Simulation summary

r²SCAN run on C49 ZrSi2, (001) biaxial strain, ε = -2% finished: largest Zr–ligand distance in the first coordination shell = 2.918 Å, out-of-plane strain normal to (001) = 1.095 %